compound; method; remark; harmonic heat capacity (500 K) [J/(g K)]; harmonic heat capacity (600 K) [J/(g K)]
In2O3–SiO2–ZnO glass (47.1 mol% In2O3, 29.4 mol% SiO2, 23.5 mol% ZnO); r²SCAN+rVV10; a learned potential made the glass; 0.487; 0.504